Mg5CrRh6 [#71], (0 0 1) surface plane, terminated by Mg2Rh2 over MgCrRh2 / r2SCAN meta-GGA / out-of-plane displacement of outer rhodium atoms (positive away from the slab centre): -0.15 angstrom
Th7Ir3 [P63mc], (10-10) surface, ending in Th over 2 Th / r2SCAN meta-GGA / out-of-plane displacement of outer thorium atoms (positive away from the slab centre): -0.10 angstrom
Ba2P7Br [#11], (1 0 0) surface plane, terminated by Ba over Br / r²SCAN+rVV10 / out-of-plane displacement of outer barium atoms (positive away from the slab centre): -0.48 angstrom
ThTi2O6 (thorium titanate) [#15], (3 1 -1) surface plane, terminated by 2 O over O / r2SCAN meta-GGA / out-of-plane displacement of outer oxygen atoms (positive away from the slab centre): 0.00 angstrom
Sr2V3O8 [#12], (1 0 0) surface plane, terminated by Sr over 4 O / r²SCAN+U (remark: The ionisation energy lies outside the usual range, so it may be wrong) / out-of-plane displacement of outer strontium atoms (positive away from the slab centre): -0.36 angstrom
Ba2ZnSb2 [Ibam], (130) surface, ending in Ba over Sb and BaSb / r²SCAN+rVV10 / out-of-plane displacement of outer barium atoms (positive away from the slab centre): -0.17 angstrom
beta-vanadium(V) oxide, (1 0 2) surface plane, terminated by O over V, O, O, O, 2 O, 2 V, 2 O, V and O / r²SCAN+rVV10 / out-of-plane displacement of outer oxygen atoms (positive away from the slab centre): -0.10 angstrom
C22H34Co2N2O20 [#2], (1 0 0) surface plane, terminated by O (out of CO) over half a plane of H, O, CO, half a plane of H, H, C (out of CO) and C / r²SCAN+rVV10 / out-of-plane displacement of outer oxygen atoms (positive away from the slab centre): -0.81 angstrom
inverse spinel nickel gallate [#91], (1 1 0) surface plane, terminated by half a plane of Ga over NiGaO4 / r²SCAN+U / out-of-plane displacement of outer gallium atoms (positive away from the slab centre): -0.94 angstrom
tulameenite (FePt2Cu), (1 1 1) surface plane, terminated by FePt2Cu over FePt2Cu / r2SCAN meta-GGA / out-of-plane displacement of outer platinum atoms (positive away from the slab centre): -0.04 angstrom / out-of-plane displacement of outer iron atoms (positive away from the slab centre): -0.04 angstrom / out-of-plane displacement of outer copper atoms (positive away from the slab centre): 0.05 angstrom
BiZnF6 [#163], (10-10) surface plane, terminated by ZnF2 over 2 F / r2SCAN meta-GGA / out-of-plane displacement of outer zinc atoms (positive away from the slab centre): -0.83 angstrom / out-of-plane displacement of outer fluorine atoms (positive away from the slab centre): 0.05 angstrom
SrIrIn5 [#123], (1 0 1) surface plane, terminated by half a plane of Sr over In / r2SCAN meta-GGA / out-of-plane displacement of outer strontium atoms (positive away from the slab centre): 0.00 angstrom
FeCr2S4 (iron chromium sulfide) [#12], (4 0 -1) surface plane, terminated by half a plane of Fe over S / r2SCAN meta-GGA / out-of-plane displacement of outer iron atoms (positive away from the slab centre): -0.44 angstrom
CdAlAsSe [#160], (11-20) surface plane, terminated by CdAlAsSe over CdAlAsSe / r²SCAN+rVV10 / out-of-plane displacement of outer arsenic atoms (positive away from the slab centre): 0.13 angstrom / out-of-plane displacement of outer aluminum atoms (positive away from the slab centre): -0.56 angstrom / out-of-plane displacement of outer cadmium atoms (positive away from the slab centre): -0.34 angstrom / out-of-plane displacement of outer selenium atoms (positive away from the slab centre): 0.34 angstrom
GaP2O6F [#15], (1 0 -1) surface plane, terminated by PO over GaO4F / r2SCAN meta-GGA / out-of-plane displacement of outer phosphorus atoms (positive away from the slab centre): -0.85 angstrom / out-of-plane displacement of outer oxygen atoms (positive away from the slab centre): 0.74 angstrom
MnP2O7 [#14], (0 1 0) surface plane, terminated by O over O / r²SCAN+U / out-of-plane displacement of outer oxygen atoms (positive away from the slab centre): 0.34 angstrom